Calculated properties

TmMoO₄F (#12), Hᵢ
functional: r²SCAN with HSE06 band edges
zero phonon line (hole capture at charge 0): 3.91 eV
relaxation energy (hole capture at charge 0): 1.43 eV
mean phonon energy (hole capture at charge 0): 71 meV
lower bound on the Huang Rhys factor (hole capture at charge 0): 20.2
classical barrier to nonradiative capture (hole capture at charge 0): 1.07 eV
emission peak if radiative (hole capture at charge 0): 2.48 eV

monoclinic HfO₂ (#14), Pdᵢ
functional: DD-RSH-CAM
zero phonon line (hole capture at charge +1): 3.53 eV
relaxation energy (hole capture at charge +1): 1.50 eV
mean phonon energy (hole capture at charge +1): 60 meV
lower bound on the Huang Rhys factor (hole capture at charge +1): 24.8
classical barrier to nonradiative capture (hole capture at charge +1): 0.69 eV
emission peak if radiative (hole capture at charge +1): 2.03 eV

ZrO₂ (#137), Cuᵢ
functional: r²SCAN with HSE06 band edges
remark: further charges may be stable
zero phonon line (electron capture at charge +2): 3.47 eV
relaxation energy (electron capture at charge +2): 1.33 eV
mean phonon energy (electron capture at charge +2): 51 meV
lower bound on the Huang Rhys factor (electron capture at charge +2): 26.3
classical barrier to nonradiative capture (electron capture at charge +2): 0.86 eV

Cu2CdGeTe3S (Cm), Sb on Ge's site
functional: r²SCAN+rVV10 with HSE06 band edges
zero phonon line (hole capture at charge 0): 0.55 eV
relaxation energy (hole capture at charge 0): 0.12 eV
mean phonon energy (hole capture at charge 0): 19 meV
lower bound on the Huang Rhys factor (hole capture at charge 0): 6.2
classical barrier to nonradiative capture (hole capture at charge 0): 0.38 eV
emission peak if radiative (hole capture at charge 0): 0.43 eV